| Formula | Space group | System | Functional | Remark | Result |
|---|---|---|---|---|---|
| InAl4Te7 | Pmn21 | - | r²SCAN+rVV10 | - | indium electric field gradient (V$_{zz}$) -7.31 ×10²¹ V/m²; η$_Q$(In) 0.43; abs(C$_Q$) for In 136 MHz; highest-frequency In NQR line 22.4 MHz |
| CsMgH$_3$ | R$\bar{3}$m | copper-for-magnesium substitution, Wyckoff position 6c at (0, 0, 0.38) | r²SCAN with HSE06 band edges | further charges may be stable | E$_{ZPL}$ (hole capture, initial charge 0) 2.33 eV; Franck–Condon relaxation energy on hole trapping by the 0 charge state 1.51 eV |